Calculated properties

At the r2SCAN level, YGa2 (No. 191) shows a magnetic moment of 0.00 μB/formula unit.

According to HSE06, Mg3ZnV2O8 (R-3m) (remark: another spin order may be lower) has a magnetic moment of 2.00 μB/formula unit.

At the LDA level, SrRuTeO6 (No. 149) (remark: other calculations of this phase find no net moment) shows a magnetic moment of 2.00 μB/formula unit.

According to HSE06+D3, CuZn2GaTe4 (No. 82) has a magnetic moment of 0.00 μB/formula unit.